Computed values

LaCo0.25Ru0.75Si [P4/nmm], random substitutional alloy | r2SCAN+rVV10 | average Co–Si nearest-neighbor distance 2.36 Å | average Ru–Si nearest-neighbor distance 2.41 Å
YGe0.233Ga0.767 [Cmcm], random alloy | r2SCAN meta-GGA | average NN distance d(Ge–Ge) 2.64 Å | average Ge–Ga nearest-neighbor distance 2.60 Å | average NN distance d(Ga–Ga) 2.58 Å